Computed values

At the DFT (r2SCAN) level, YScAgAl [F-43m] shows a states at the Fermi level per eV per atom of its element (Y 4d) of 0.79, a states at the Fermi level per eV per atom of its element (Sc 3d) of 1.06, a states at the Fermi level per eV per atom of its element (Ag 4d) of 0.080 and a states at the Fermi level per eV per atom of its element (Al 3p) of 0.18.
According to DFT (r2SCAN), Os3W [P63/mmc, No. 194] has a states at the Fermi level per eV per atom of its element (W 5d) of 0.42 and a states at the Fermi level per eV per atom of its element (Os 5d) of 0.81.
At the r²SCAN+rVV10 level, AuRh2Ba8 [C2/m, No. 12] shows a states at the Fermi level per eV per atom of its element (Ba 5d) of 0.59, a states at the Fermi level per eV per atom of its element (Rh 4d) of 0.11 and a states at the Fermi level per eV per atom of its element (Au 5d) of 0.025.
At the DFT (r2SCAN) level, Sc2Rh5Sn [Pbam] shows a states at the Fermi level per eV per atom of its element (Sc 3d) of 0.25, a states at the Fermi level per eV per atom of its element (Rh 4d) of 0.82, a states at the Fermi level per eV per atom of its element (Sn 5s) of 0.023 and a states at the Fermi level per eV per atom of its element (Sn 5p) of 0.35.
According to DFT (r2SCAN), Sn3IrMg3 [P63/mmc, No. 194] has a states at the Fermi level per eV per atom of its element (Ir 5d) of 0.23, a states at the Fermi level per eV per atom of its element (Sn 5s) of 0.051 and a states at the Fermi level per eV per atom of its element (Sn 5p) of 0.31.
At the DFT (r2SCAN) level, IrIn5 [I4/mcm] shows a states at the Fermi level per eV per atom of its element (Ir 5d) of 0.31, a states at the Fermi level per eV per atom of its element (In 5s) of 0.091 and a states at the Fermi level per eV per atom of its element (In 5p) of 0.30.
According to DFT (r2SCAN), Ce6PSe3S2 [C2/m] has a states at the Fermi level per eV per atom of its element (Ce 5d) of 0.66, a states at the Fermi level per eV per atom of its element (Ce 4f) of 0.61, a states at the Fermi level per eV per atom of its element (P 3p) of 0.045, a states at the Fermi level per eV per atom of its element (Se 4p) of 0.039 and a states at the Fermi level per eV per atom of its element (S 3p) of 0.031.
At the DFT (r2SCAN) level, Ba5In2As [I4/mcm] shows a states at the Fermi level per eV per atom of its element (Ba 5d) of 0.49, a states at the Fermi level per eV per atom of its element (In 5s) of 0.023, a states at the Fermi level per eV per atom of its element (In 5p) of 0.84, a states at the Fermi level per eV per atom of its element (As 4s) of 0.006 and a states at the Fermi level per eV per atom of its element (As 4p) of 0.061.
At the r²SCAN+rVV10 level, Ba2PtSi [R3m] shows a states at the Fermi level per eV per atom of its element (Ba 5d) of 0.67, a states at the Fermi level per eV per atom of its element (Pt 5d) of 0.39 and a states at the Fermi level per eV per atom of its element (Si 3p) of 0.77.
At the DFT (r2SCAN) level, TmOs2 [P63/mmc] shows a states at the Fermi level per eV per atom of its element (Tm 5d) of 0.41 and a states at the Fermi level per eV per atom of its element (Os 5d) of 1.17.
According to DFT (r2SCAN), Pt8Pd2Fe [C2/m, No. 12] has a states at the Fermi level per eV per atom of its element (Fe 3d) of 0.32, a states at the Fermi level per eV per atom of its element (Pd 4d) of 0.95 and a states at the Fermi level per eV per atom of its element (Pt 5d) of 1.00.
According to DFT (r2SCAN), IrNi2 [I4/mmm, No. 139] has a states at the Fermi level per eV per atom of its element (Ni 3d) of 0.95 and a states at the Fermi level per eV per atom of its element (Ir 5d) of 0.91.
According to DFT (r2SCAN), SnGa3Ag3 [P63/mmc, No. 194] has a states at the Fermi level per eV per atom of its element (Ag 4d) of 0.063, a states at the Fermi level per eV per atom of its element (Ga 4s) of 0.10, a states at the Fermi level per eV per atom of its element (Ga 4p) of 0.45, a states at the Fermi level per eV per atom of its element (Sn 5s) of 0.11 and a states at the Fermi level per eV per atom of its element (Sn 5p) of 0.61.
According to DFT (r2SCAN), Y3CSb [Cmcm, No. 63] has a states at the Fermi level per eV per atom of its element (Y 4d) of 0.89, a states at the Fermi level per eV per atom of its element (C 2p) of 0.13, a states at the Fermi level per eV per atom of its element (Sb 5s) of 0.006 and a states at the Fermi level per eV per atom of its element (Sb 5p) of 0.18.
According to r²SCAN+rVV10, Y4GeAsTe2 [P2/m, No. 10] has a states at the Fermi level per eV per atom of its element (Te 5p) of 0.061.
At the DFT (r2SCAN) level, CsCl-type ZnTm shows a states at the Fermi level per eV per atom of its element (Tm 5d) of 1.14 and a states at the Fermi level per eV per atom of its element (Zn 3d) of 0.021.